crystal & space group & case & method & result \\
\hline
brookite titanium dioxide & Pbca & substitutional Ga impurity at the Ti site (GaTi) & r2SCAN, against HSE06's band edges & donor energy level below the bottom of the conduction band 3.30 eV; acceptor transition level relative to the valence band maximum 0.57 eV; deepest defect transition level, from the nearer of the VBM and CBM 0.57 eV \\
La4InBiO & Cmcm & - & r2SCAN+rVV10 & calculated E_gap 0.0 eV \\
Cu2HgSnTe3S & Cm & negative charge carriers (e⁻) & HSE06+SOC & highest power factor normalised by the relaxation time at 300 K 2.2 ×10¹⁰ W/(m K² s); highest power factor normalised by the relaxation time at 600 K 7.8 ×10¹⁰ W/(m K² s); highest power factor normalised by the relaxation time at 900 K 16 ×10¹⁰ W/(m K² s) \\
ordered Sc3Mg0.5Zn0.5O & Fm-3m & under biaxial strain of +0.8% in the (110) plane & r2SCAN & calculated E_gap 0.0 eV \\
BaRhGe3 & I4mm & (101) facet, outermost layer a half layer of Ba, subsurface Ge and Ge & r2SCAN & work function Φ 2.5 eV \\
Cr2Se2ClI & Pmm2 & +2% biaxial strain in the (001) plane & r2SCAN+SOC & net magnetic moment μ 1.0 Bohr magnetons per atom \\
ordered CuBSe1.5S0.5 & C2 & - & r2SCAN & largest phonon frequency in the Brillouin zone 657 cm⁻¹; ωLO,max at Γ 630 cm⁻¹; phonon band centre 279 cm⁻¹; ΘD from the first moment of the phonon DOS 534 K; largest phonon DOS gap 157 cm⁻¹; ZPE 51.8 meV per atom \\
Ga7P5As2 & Imm2 & - & r2SCAN & calculated largest spacing between adjacent energy levels near the Fermi level 1.605 eV; calculated gap between the highest occupied and lowest unoccupied levels 1.605 eV \\